Task: estimate the r2SCAN+rVV10 result for rhombohedral Y15Bi4Mg5AsSe15(01-15) surface (space group R-3m, #166).
Answer: surface energy γ 0.56 J/m^2

Task: estimate the DFT-r2SCAN result for orthorhombic Rh5Pt6In (space group Cmmm, #65).
Answer: density of electronic states at ε_F 1.21 per eV per atom

Q: What does r2SCAN+U+rVV10 shifted to the HSE06 gap give for triclinic C12H18Mn3N4O18 (space group P-1, #2)?
A: The refractive index at 589 nm for light polarized at 29° to a is 1.53, the refractive index n for 589 nm light polarised at 10° to the c axis is 1.84 and the refractive index for 589 nm light polarised at an angle of 33° to the b-axis is 1.89.

Q: What does DFT-r2SCAN give for orthorhombic Ni6Pd2Sn3Sb (space group Pmm2, #25) (+1% uniaxial deformation along [001])?
A: The mean density of states in a window of roughly ±0.4 eV centred on E_F is 0.620 states/eV per atom, the strain-induced change in total energy is 0.701 meV atom⁻¹ and the σ (uniaxial, tension positive) is 1.393 GPa.

Q: What does DFT-r2SCAN give for BiRuO4 (space group C2/c)?
A: The net magnetization is 0.00 μB/atom.

Q: What does r2SCAN+SOC give for tetragonal Ag2HfF6 (space group P42/mnm, #136)?
A: The VB spin splitting is 0.00 meV, the valence-band linear Rashba/Dresselhaus spin-splitting coefficient is 0.00 eV Å, the CB spin splitting is 0.00 meV and the linear spin-splitting coefficient of the conduction band is 0.00 eV Å.

Task: estimate the DFT-r2SCAN result for Pd5Au6Zn (space group Cmmm).
Answer: real part of the dielectric function at 633 nm -7.3 and optical dielectric constant (imaginary part, 633 nm) 15

Q: What does r2SCAN with dielectric-dependent hybrid r2SCAN band edges give for epitaxial Y2O3 in contact with Si(111) (remark: this method failed its lab check)?
A: The hole injection barrier is 3.87 eV and the IPE barrier Φ_e is 2.80 eV.

Task: estimate the DFT-r2SCAN result for tetragonal LaTiMnGe2 (space group I-4m2, #119).
Answer: B_0 86 GPa

Q: What does DFT-r2SCAN give for SrAg7Zn5 (space group Imm2)?
A: The principal component of the electric field gradient at the strontium site is 1.35 ×10²¹ V/m², the η_Q(Sr) is 0.70, the Sr quadrupolar coupling magnitude is 9.93 MHz and the position of the highest-frequency peak in the strontium NQR spectrum is 1.59 MHz.

Q: What does DFT-r2SCAN give for tetragonal RuPt6Zn (space group P4/mmm, #123)?
A: The Zn quadrupolar coupling magnitude is 0.332 MHz and the position of the highest-frequency peak in the zinc NQR spectrum is 0.100 MHz.

Q: What does DFT-HSE06 give for O vacancy in Pb2(BO3)Br (space group P321) (remark: further charges may be stable)?
A: The charge-state transition level (0/+2) referenced to the VBM is 2.34 eV and the charge-state transition level (0/+2) under the CBM is 1.94 eV.

Q: What does r2SCAN+rVV10 give for Sr6NiIr (space group C2/m)?
A: The single-crystal elastic constant C44 is 9.2 GPa, the single-crystal elastic constant C55 is 15.8 GPa, the single-crystal elastic constant C66 is 9.5 GPa, the single-crystal elastic constant C15 is -4.0 GPa, the single-crystal elastic constant C25 is 1.0 GPa and the single-crystal elastic constant C35 is -1.9 GPa.

Task: estimate the DFT-HSE06 result for chalcopyrite BeSiN2.
Answer: calculated band-gap energy 4.87 eV

Q: What does DFT-r2SCAN give for hexagonal Cu6GeNbS8 (space group P63mc, #186) (absolute temperature 600 K) (remark: metallic, and in good metals electrons carry most of the heat; the lattice part leaves out scattering by electrons, so may be too high)?
A: The κ_lat is 2.2 W/(m·K), the isotopically pure κ_ph is 2.2 W/(m·K), the lattice thermal conductivity at a grain size of 100 nm is 1.4 W/(m·K), the lattice thermal diffusivity is 1.0 mm²/s, the constant-volume volumetric heat capacity ρc_v is 2.13 MJ/(m³ K) and the anharmonic phonon linewidth as a percentage of phonon frequency (weighted by heat capacity) is 7.7.

Task: estimate the r2SCAN+D3(BJ) result for monoclinic LuSbI6 (space group C2, #5).
Answer: lattice parameter along the a axis 7.453 Å, unit-cell parameter b 12.91 Å and cell length c 7.392 Å